* kanonaite (MnAlSiO5): r²SCAN+U percent a-axis strain at 1% volumetric strain 0.48, percent change in lattice parameter b per 1% change in volume 0.33, axial strain εc (%) at a volume strain of 1% 0.18
* orthorhombic Cu3WO5 (space group Aem2, no. 39): r²SCAN+U density 6.31 g/cm3, energy above the convex hull of competing phases 78 meV atom⁻¹
* triclinic C12H24Cl2CuN4O18Sr2 (space group P-1, no. 2): r²SCAN+rVV10 shifted to the HSE06 gap index of refraction at 46° to the b-axis for a wavelength of 589 nm 1.54, index of refraction at 589 nm along a principal axis tilted 44° from a 1.69, index of refraction at 589 nm for light polarized 13° from the c-axis 1.74
* hexagonal NbAuAl (space group P6_3/mmc, no. 194): r2SCAN meta-GGA formation energy per atom -0.33 eV/atom
* rhombohedral ordered Ge1.5Si1.5C2 (space group R3m, no. 160): r²SCAN+rVV10 lattice constant a 2.912 Å, cell parameter along the c axis 53.62 Å, density 4.430 g/cm3, average nearest-neighbor distance 1.975 Å, minimum distance from C to its nearest neighbors 1.753 Å, d_max from C to its first coordination shell 1.977 Å
* I-42d AgInTe2(001) on P-4m2 CdZnTe2(001) [zincblende (100)], fit 4: r²SCAN+rVV10 minimum atom–atom separation across the interface 2.65 Å
* tetragonal Cs2MoF5 (space group P4/mmm, no. 123), under biaxial strain of +0.75% in the (001) plane: r²SCAN+D3(BJ)-ATM (remark: not the ground state) volume per atom 22.9 Å3/atom
* cubic Hf2PdIr (space group Fm-3m, no. 225): HSE06 hybrid DFT calculated energy gap 0.00 eV
* cubic PtIn6Ga2O8 (space group Fm-3m, no. 225), mobile electrons: r²SCAN + SOC (remark: The undoped crystal's own electrons and holes change the coefficient by 10 μV/K or more up to 10¹⁸ per cm³ at 900 K, and the second set's often at heavier doping and lower temperature too. Those values hang on the gap, and on giving electrons and holes the same relaxation time. r2SCAN usually makes a gap too narrow. HSE06 gives these bands a gap of 1.47 eV) highest power factor normalised by the relaxation time at 300 K 1.4 ×10¹⁰ W/(m K² s), highest power factor normalised by the relaxation time at 600 K 3.9 ×10¹⁰ W/(m K² s), highest power factor normalised by the relaxation time at 900 K 7.2 ×10¹⁰ W/(m K² s)
* trigonal PbCdS2 (space group P3m1, no. 156): rSCAN calculated direct gap Eg,dir 2.100 eV
* rutile-type RuO2(110) on top of β-Li3Sb(110): r²SCAN+rVV10 with HSE06 band edges (remark: this method failed a lab check: a barrier's change between two metals on one substrate) n-type barrier height 1.08 eV, p-type barrier height -0.05 eV
* hexagonal PuGa2 (space group P6/mmm, no. 191), (10-11)-oriented surface, outermost layer Ga, subsurface Pu: r2SCAN meta-GGA magnetic moment within the atomic spheres of the uppermost Pu atoms 5.14 μB
* AlGaSe5 (space group I-4), at 0.5 GPa: DFT-LDA volume per atom 23.0 Å3/atom
* tetragonal ordered Sr0.2Ca0.8Te (space group I4/mmm, no. 139), positive charge carriers (holes): HSE06 + SOC Seebeck coefficient α for a doping density of 1e+18/cm³ at 300 K 447 μV/K, Seebeck coefficient α for a doping density of 1e+19/cm³ at 300 K 254 μV/K, Seebeck coefficient α for a doping density of 1e+20/cm³ at 300 K 91 μV/K, Seebeck coefficient α for a doping density of 1e+21/cm³ at 300 K 23 μV/K
* tetragonal BaCuSeF (space group P4/nmm, no. 129), at the r2SCAN geometry: HISS calculated energy gap 2.95 eV [expt.: band gap 3.0 eV (298 K, bulk sample, undoped)]
* triclinic Li2CaMnCl8 (space group P-1, no. 2): r²SCAN+U+rVV10 magnetization 0.13 T
* cubic SrCa12Ag6 (space group Im-3, no. 204): r2SCAN meta-GGA principal EFG component Vzz at the Sr site 0.00 ×10²¹ V/m², principal EFG component Vzz at the Ca site 1.15 ×10²¹ V/m², EFG asymmetry (Ca) 0.86, Ca NQCC (absolute value) 1.14 MHz, highest NQR transition frequency for Ca 0.224 MHz, principal EFG component Vzz at the Ag site 7.75 ×10²¹ V/m²
* rhombohedral KAgF6 (space group R-3m, no. 166): r2SCAN meta-GGA (remark: doubtful) average electron effective mass 2.78 m₀
* BaSrIr2Si2 (space group P4mm): r²SCAN+rVV10 incompressibility 41 GPa
* IrSe2 (space group Pnma): r2SCAN meta-GGA high-frequency relative permittivity 17.7, ε_ion 1.93, RI 4.21, refractive index anisotropy (Δn) 0.457, normal-incidence reflectivity from ε∞ 0.380, electronic polarizability 12.0 Å³ per formula unit
* LaMg6Ag (space group R-3m): r2SCAN meta-GGA occupation n_5d per La atom 3.2, band center ε_5d − EF of occupied La states -1.05 eV, occupation n_4f per La atom 0.1, band center ε_4f − EF of occupied La states -0.78 eV, occupation n_4d per Ag atom 9.9, band center ε_4d − EF of occupied Ag states -5.14 eV
* monoclinic Sr2LaAgTe4 (space group P2/m, no. 10): r²SCAN+rVV10 K/G 2.22, vl 3.46 km s⁻¹, speed of sound (transverse waves) 1.84 km s⁻¹, Debye velocity 2.05 km s⁻¹, Debye temperature θD 188 K, κph,min 0.38 W/(m K)
* rhombohedral GeSb2Te4(0001) with a hexagonal BaAg5(10-10) overlayer: r²SCAN+rVV10 closest atomic contact across the interface 2.72 Å
* orthorhombic YNi2Zn (space group Pmma, no. 51), palladium substituting for nickel (11-fold site), x_Pd = 12.5%: r2SCAN meta-GGA lattice constant a 4.962 Å, b 3.990 Å, cell parameter along the c axis 6.586 Å, mean dopant-site bond length (CN = 11) 2.683 Å, relative change in mean atomic volume 2.510 %
* cubic NaAg3HfTe4 (space group P-43m, no. 215), uniaxially strained by +1.6% along [001]: r2SCAN meta-GGA calculated direct gap Eg,dir 2.431 eV
* triclinic Li5Nb6O18 (space group P1, no. 1): r2SCAN meta-GGA net magnetization 0.03 μB per atom
* orthorhombic BaIrAl4 (space group Pmma, no. 51): r2SCAN meta-GGA ε2^inter(0.5 eV) 29, ε2^inter(0.75 eV) 20, ε2^inter(1 eV) 19, ε2^inter(1.25 eV) 18, ε2^inter(1.5 eV) 21, ε2^inter(2 eV) 17
* Pd7Pt2 (space group P-31m): r2SCAN meta-GGA (remark: metallic, and in good metals electrons carry most of the heat) K/G 3.33, vl 4.49 km s⁻¹, speed of sound (transverse waves) 2.08 km s⁻¹, Debye velocity 2.35 km s⁻¹, Debye temperature θD 283 K, κph,min 0.79 W/(m K)
* Cu11CoIn4S16 (space group P-4m2), compare: mixture: RPBE electronic band gap from the Hammer–Hansen–Nørskov (RPBE) functional 0.00 eV
* orthorhombic Sr4Au3Zn (space group Pmm2, no. 25): r2SCAN meta-GGA occupation n_5d per Au atom 9.9, band center ε_5d − EF of occupied Au states -4.73 eV, occupation n_3d per Zn atom 10, band center ε_3d − EF of occupied Zn states -7.48 eV
* glassy Si0.548N0.452:H (38 at.% H, density 1.779 g/cm³): r²SCAN+rVV10 (remark: a learned potential made the glass; this method failed its lab check; its conductivities tend to be low) κAF at 300 K 0.491 W/(m K), thermal diffusivity α at 300 K 0.316 mm²/s
* tetragonal K4NaCuO2Se (space group P4/mmm, no. 123): r²SCAN+rVV10 Na NQCC (absolute value) 10.0 MHz, highest NQR transition frequency for Na 5.02 MHz, principal EFG component Vzz at the Cu site -9.96 ×10²¹ V/m², EFG asymmetry (Cu) 0.00, Cu NQCC (absolute value) 53.0 MHz, highest NQR transition frequency for Cu 26.5 MHz